crystal; symmetry; method; result
orthorhombic barium zirconium fluoride (Ba3ZrF10); Cmcm; r2SCAN; "single-crystal elastic constant C44 28.6 GPa; single-crystal elastic constant C55 25.7 GPa; single-crystal elastic constant C66 30.0 GPa"
trigonal indium gallium oxide (In2Ga4O9); P-3c1; r2SCAN; "lattice contribution to the thermal conductivity along a at 300 K (Boltzmann transport, r2SCAN functional) 6.34 W/mK; κ_ph(300 K) parallel to b from the Peierls–Boltzmann equation at the r²SCAN level 6.34 W/mK; phonon thermal conductivity along the c axis at 300 K from r2SCAN Boltzmann transport calculations 8.68 W/mK; phonon mean-free-path at a normalised accumulated thermal conductivity of 0.5 at 300 K (Peierls–Boltzmann equation, r²SCAN) 43.6 nm; mean κ_lat at 300 K with no phonon–isotope scattering (r2SCAN phonon BTE) 7.19 W/mK; four-phonon scattering fraction for heat-carrying modes at 300 K from the Boltzmann transport equation with r2SCAN 7.0 %"